{"formula": "BiPd₂Te₂", "sg": "P6₃/mmc", "xc": "r²SCAN+rVV10", "width of hyperbolic range [eV]": 0.00, "mean interband ε2 from 800 to 2500 nm": 54}
{"formula": "Zr₂NbAu", "sg": "P4/mmm", "xc": "r2SCAN", "width of hyperbolic range [eV]": 0.00, "mean interband ε2 from 800 to 2500 nm": 45}
{"formula": "tetragonal Zr₂Cu", "xc": "r2SCAN", "width of hyperbolic range [eV]": 0.00, "mean interband ε2 from 800 to 2500 nm": 43}
{"formula": "Nb₂MoCu", "sg": "P4/mmm", "xc": "r2SCAN", "width of hyperbolic range [eV]": 0.00, "mean interband ε2 from 800 to 2500 nm": 46}
{"formula": "ZrAuAl", "sg": "P-6m2", "xc": "r2SCAN", "width of hyperbolic range [eV]": 0.00, "mean interband ε2 from 800 to 2500 nm": 16}
{"formula": "CuZnTe₂", "sg": "R3m", "xc": "r²SCAN+rVV10", "width of hyperbolic range [eV]": 0.00, "mean interband ε2 from 800 to 2500 nm": 12}
{"formula": "VNiRh₆", "sg": "I4/mmm", "xc": "r2SCAN", "width of hyperbolic range [eV]": 0.00, "mean interband ε2 from 800 to 2500 nm": 100}
{"formula": "Ba₃Zn₈In₃", "sg": "Immm", "xc": "r2SCAN", "width of hyperbolic range [eV]": 0.00, "mean interband ε2 from 800 to 2500 nm": 50}